We ran r2SCAN on substitutional Hf on the Sc site (HfSc) in Rh$_{2}$ZrSc in P4/mmm (sublattice concentration 1/8) and found that its density of states within about 0.4 eV of the Fermi level is 0.731 states/eV per atom.

When Ga$_{3}$Al$_{3}$Ni$_{2}$Ru$_{4}$ in I4/mmm is calculated with OFR2, the density of states within about 0.4 eV of the Fermi level is 0.576 states/eV per atom and the energy of mixing from Ru2NiAl3 and Ru2NiGa3 in the P4/mmm structure is -0.037 meV/atom.

When a neutral Cu vacancy (site 7 of 7) in RhAuCu14 in Amm2 (48-atom cell) is calculated with vdW-DF-C09, the density of states within about 0.4 eV of the Fermi level is 0.391 states/eV per atom.

When ordered PtSi$_{0.5}$Ge$_{1.5}$ in Pm is calculated with PBEsol, the density of states within about 0.4 eV of the Fermi level is 0.358 states/eV per atom, the shear modulus (Hill average) is 59.81 GPa, the Young's modulus (Hill average) is 157.0 GPa, the highest zone-centre vibration of the computed cell is 371.5 cm⁻¹, the energy of mixing from PtGe2 and PtSi2 in the Pnnm structure is 0.404 meV/atom and the Poisson's ratio (Hill average) is 0.312.

We ran mBEEF on a neutral La vacancy (VLa) (7-fold site) in Sn$_{3}$La$_{5}$Br in P6$_{3}$/mcm (supercell of 36 atoms) and found that its density of states within about 0.4 eV of the Fermi level is 0.724 states/eV per atom.

When a neutral O vacancy (VO) in BiSc$_{2}$O in P4/nmm (supercell of 32 atoms) is calculated with r2SCAN, the density of states within about 0.4 eV of the Fermi level is 0.474 states/eV per atom.

We ran LDA on GaIn$_{2}$Y$_{6}$P$_{3}$ in C2/m (+1% (010) biaxial strain) and found that its density of states within about 0.4 eV of the Fermi level is 0.521 states/eV per atom.

We ran HSE06 on substitutional Cu on the Fe site (CuFe) in Al$_{3}$FeBa in Pm$\bar{3}$m (sublattice concentration 1/7) and found that its density of states within about 0.4 eV of the Fermi level is 0.308 states/eV per atom.

When Al$_{7}$Pt$_{5}$ in Amm2 is calculated with LDA, the density of states within about 0.4 eV of the Fermi level is 0.339 states/eV per atom.

We ran N12 on neutral interstitial Si (Si$_{\mathrm{i}}$) in PdSi$_{2}$P$_{3}$ in Imm2 (supercell of 30 atoms) (remark: doubtful: the average over energy may be far from the value at the Fermi level itself, and can even change the other way) and found that its density of states within about 0.4 eV of the Fermi level is 0.170 states/eV per atom.

We ran vdW-DF2 on CrV$_{2}$Nb$_{3}$ in P2/m and found that its density of states within about 0.4 eV of the Fermi level is 1.540 states/eV per atom.

We ran PBEsol on a neutral Ni vacancy (VNi) in AuNi$_{4}$Ti in F$\bar{4}$3m (supercell of 24 atoms) and found that its density of states within about 0.4 eV of the Fermi level is 0.895 states/eV per atom.